When S$_{Si}$-Au$_{Si}$ in diamond cubic silicon is calculated with HSE06 (remark: at or just beyond a band edge in HSE06), the transition level above valence band (+2/+1) is 0.00 eV and the transition level below conduction band (+2/+1) is 1.14 eV. When N on S's site in Hf2N2S in Immm is calculated with r2SCAN with HSE06 band edges, the transition level above valence band (0/-1) is 0.37 eV and the transition level below conduction band (0/-1) is 2.84 eV. We ran HSE06 on a H$_{i}$ center in Tm$_6$UO$_{12}$ in R$\bar{3}$ (remark: further charges may be stable; 4f levels left out) and found that its transition level above valence band (+1/0) is 2.49 eV and its transition level below conduction band (+1/0) is 1.23 eV. When interstitial Cu in KCuS in Pnma is calculated with HSE06, the transition level above valence band (+1/0) is 2.34 eV, the transition level below conduction band (+1/0) is 0.60 eV, the transition level above valence band (0/-1) is 2.57 eV and the transition level below conduction band (0/-1) is 0.37 eV. When a Li$_{Sr}$ center in Ba$_3$Sr$_3$Sb$_2$N$_2$ in P6$_3$/mmc is calculated with r2SCAN+rVV10 with HSE06 band edges, the transition level above valence band (0/-1) is 0.00 eV and the transition level below conduction band (0/-1) is 1.34 eV. When a F$_{S}$ center in sulvanite Cu$_3$VS$_4$ is calculated with HSE06, the transition level above valence band (+1/0) is 0.25 eV, the transition level below conduction band (+1/0) is 1.78 eV, the transition level above valence band (0/-1) is 1.52 eV and the transition level below conduction band (0/-1) is 0.52 eV. We ran r²SCAN on Cu$_{i}$-C$_{O}$ in α-quartz silica in P3$_2$21 (remark: C_O–Cu_i(+3) may not be converged; the host may rearrange around C_O–Cu_i(+3)) and found that its transition level above valence band (+3/+2) is -0.72 eV. We ran DD-RSH-CAM on a Vac$_{Te}$ center in Cu$_2$InAlTe$_4$ in I$\bar{4}$2m (remark: further charges may be stable) and found that its transition level above valence band (+2/0) is 0.11 eV, its transition level below conduction band (+2/0) is 1.36 eV, its transition level above valence band (0/-2) is 1.28 eV and its transition level below conduction band (0/-2) is 0.20 eV. When a N$_{O}$ center in SrCa$_4$O$_5$ in C2/m (2c site (0, 0, 0.5)) is calculated with HSE06, the transition level above valence band (+2/+1) is 0.75 eV, the transition level below conduction band (+2/+1) is 4.41 eV, the transition level above valence band (+1/0) is 1.07 eV, the transition level below conduction band (+1/0) is 4.09 eV, the transition level above valence band (0/-1) is 2.42 eV and the transition level below conduction band (0/-1) is 2.74 eV. We ran DD-RSH-CAM on a Mg-on-Sm substitution in samarium iodate in P21/c (remark: 4f levels left out) and found that its transition level above valence band (+3/+1) is 1.72 eV, its transition level below conduction band (+3/+1) is 4.74 eV, its transition level above valence band (+1/-1) is 2.01 eV and its transition level below conduction band (+1/-1) is 4.45 eV. When O vacancy in CsOH·2H2O in Pca21 (site 4a at 0.2 0.19 0.69) is calculated with DD-RSH-CAM (remark: further charges may be stable), the transition level above valence band (+2/0) is 6.07 eV and the transition level below conduction band (+2/0) is 3.35 eV. When a Be$_{B}$ center in strontium metaborate in Pbcn is calculated with HSE06, the transition level above valence band (0/-1) is 1.75 eV and the transition level below conduction band (0/-1) is 5.08 eV. We ran r2SCAN+rVV10 with HSE06 band edges on a C$_{As}$ center in In$_4$As$_3$P in Pmm2 (Wyckoff position 2g (0, 0.25, 0.75)) and found that its transition level above valence band (0/-1) is 0.02 eV and its transition level below conduction band (0/-1) is 0.62 eV. We ran HSE06 on a Vac$_{Si}$ center in cubic perovskite strontium metasilicate and found that its transition level above valence band (+1/0) is 0.60 eV, its transition level below conduction band (+1/0) is 4.11 eV, its transition level above valence band (0/-3) is 1.14 eV, its transition level below conduction band (0/-3) is 3.58 eV, its transition level above valence band (-3/-4) is 1.36 eV and its transition level below conduction band (-3/-4) is 3.35 eV. When V on Sn's site in K4SnO4 in P-1 is calculated with DD-RSH-CAM (remark: further charges may be stable), the transition level above valence band (+1/0) is 4.24 eV. When B vacancy in BN in F-43m is calculated with HSE06, the transition level above valence band (-2/-3) is 3.82 eV and the transition level below conduction band (-2/-3) is 1.97 eV.